| Formula | Symmetry | Case | Theory | Remark | Result |
|---|---|---|---|---|---|
| Ba$_{3}$N (11$\bar{2}$0) surface | No. 193 | terminated by Ba over 2 Ba | r2SCAN+rVV10 | - | Δz of surface Ba (positive away from the slab center) -0.10 angstrom |
| Bi$_{2}$Pb$_{3}$Po$_{2}$S$_{4}$ | No. 166 | - | r2SCAN+rVV10 | - | mean net atomic charge of Pb from Bader analysis 1.05 e; mean net atomic charge of Bi from Bader analysis 0.83 e; mean net atomic charge of Po from Bader analysis -0.33 e; mean net atomic charge of S from Bader analysis -1.04 e |
| Br$_{6}$CuFr$_{2}$Tl | No. 225 | - | HSE06 hybrid DFT | - | calculated electronic band gap 0.00 eV |
| C$_{2}$GeSTa$_{4}$ | No. 187 | - | r2SCAN meta-GGA | - | principal EFG component V$_{zz}$ at the S site 3.81 ×10²¹ V/m²; η$_{Q}$(S) 0.00; S quadrupolar coupling constant C$_{Q}$ (absolute value) 6.40 MHz; highest NQR transition frequency for S 3.20 MHz |
| Ti2Pt2GaBi | I-42d | - | r2SCAN meta-GGA | - | principal EFG component V$_{zz}$ at the Ti site 2.19 ×10²¹ V/m²; η$_{Q}$(Ti) 0.99; Ti quadrupolar coupling constant C$_{Q}$ (absolute value) 13.1 MHz; highest NQR transition frequency for Ti 2.51 MHz; principal EFG component V$_{zz}$ at the Ga site -1.06 ×10²¹ V/m²; η$_{Q}$(Ga) 0.00 |
| a-SbTeSe (atomic ratio Sb:Te:Se = 5:23:72) | - | - | r2SCAN+rVV10 | a learned potential made the glass | mass density 4.824 g cm⁻³; Young's modulus 15.700 GPa; average coordination number Z 2.163; average bond length 2.530 angstrom; formation energy E$_{f}$ 0.077 eV/atom |
| ordered Ba$_{1.5}$Sr$_{1.5}$Sn$_{0.5}$Ge$_{1.5}$Pb | No. 5 | - | r2SCAN+SOC | - | DOS near E$_{F}$ (about ±0.4 eV) 0.367 states/eV per atom |
| IrO$_{6}$PtZn | No. 163 | - | r2SCAN meta-GGA | - | bulk modulus B$_{0}$ 148 GPa |
| As$_{4}$FeRh | No. 10 | - | r2SCAN meta-GGA | - | bulk modulus B$_{0}$ 135 GPa |
| LaN$_{3}$W | No. 40 | - | r2SCAN meta-GGA | - | bulk modulus B$_{0}$ 92 GPa |
| Rh$_{2}$ScSi$_{2}$ (101) surface | No. 139 | terminated by Rh over Si | r2SCAN meta-GGA | - | vacuum work function 4.76 eV |
| ordered CuIn$_{0.25}$Ga$_{0.25}$Al$_{0.5}$S$_{2}$ | No. 38 | - | revM06 | - | strong optical absorption onset E$_{onset}$ at 10 μm⁻¹ 4.750 eV; reflectance R at λ = 589 nm 15.35 %; real refractive index (589 nm) 2.288; extinction coefficient at 589 nm 0.000; real refractive index (193 nm) 2.884; extinction coefficient at 193 nm 0.575 |
| Ca$_{2}$InPd | No. 123 | - | r2SCAN meta-GGA | - | mean atomic volume 24.8 Å^3/atom |
| a-Si$_{29.1}$P$_{3.6}$O$_{67.3}$ | - | - | r2SCAN+rVV10 | a learned potential made the glass | mass density 2.312 g cm⁻³; Young's modulus 68.267 GPa; mean cation coordination number 4.010; average bond length 1.612 angstrom; formation energy E$_{f}$ -2.882 eV/atom |
| ordered CdS$_{0.5}$Se$_{0.5}$ | No. 115 | neutral selenium vacancy defect, 32-atom supercell | HSEsol | - | calculated maximum bandgap in the neighbourhood of the Fermi energy 1.682 eV; calculated occupied-unoccupied gap 1.682 eV |
| AlO$_{6}$SbZn$_{2}$ | No. 146 | - | HSE06 hybrid DFT | - | calculated minimum direct energy gap 3.922 eV; orientationally averaged effective hole mass (harmonic average) 2.803 m0 |
| CdMg$_{2}$Se$_{2}$Te | No. 36 | - | HSE06 hybrid DFT | - | calculated electronic band gap 2.82 eV |
| Br$_{6}$CsNaPu | No. 163 | - | r2SCAN+rVV10 shifted to the HSE06 gap | - | n$_{o}$(589 nm) 1.82; refractive index n$_{c}$ at 589 nm 1.79 |
| CeHfV2O6 | P1 | - | HSE06 hybrid DFT | - | calculated direct band gap 2.12 eV |
| ordered Sr$_{1.5}$Ca$_{0.5}$Cu | No. 123 | - | WC | - | mean atomic volume 31.4 Å^3/atom |
| SrFe(TeO3)2 | C2/c | - | r2SCAN+U | - | magnetization M 0.00 μB per atom |
| BeS$_{4}$Zn$_{3}$ | No. 215 | - | r2SCAN meta-GGA | signs depend on the cell's orientation | second-order nonlinear coefficient d$_{14}$ 6.96 pm/V |
| Cl$_{2}$S$_{2}$Th | No. 12 | - | HSE06 hybrid DFT | - | calculated electronic band gap 2.98 eV |
| Ca$_{4}$H$_{2}$O$_{11}$Si$_{3}$ | No. 40 | - | r2SCAN meta-GGA | - | electron occupation of the 1s subshell per hydrogen atom 0.3; DOS-weighted average of E − E$_{VBM}$ over occupied H 1s states -5.61 eV; electron occupation of the 3p subshell per silicon atom 0.9; DOS-weighted average of E − E$_{VBM}$ over occupied Si 3p states -3.79 eV; electron occupation of the 2p subshell per oxygen atom 5.2; DOS-weighted average of E − E$_{VBM}$ over occupied O 2p states -2.13 eV |